With r2SCAN+rVV10, we obtain for TbYH2I4 in P-6m2 an energy separation ΔE to the next valence band of 0.23 eV.
Calculations on cubic magnesium phosphide with r2SCAN yield an electron effective mass mn* (density of states) of 0.54 m₀, an effective density of states in the conduction band at 300 K of 9.9e+18 cm^-3, an energy difference between the first and second conduction bands of 0.00 eV, a mh of 1.3 m₀, a hole density-of-states effective mass of 4.4 m₀ and an effective density of states for holes at T = 300 K of 2.3e+20 cm^-3.
Calculations on Ag6Cl8Pb in R-3, No. 148 with r2SCAN yield a formation energy of -0.76 eV atom⁻¹.
Calculations on LiInSb4 in F222 with r2SCAN+rVV10 yield a magnetization M of 0.00 μB per atom.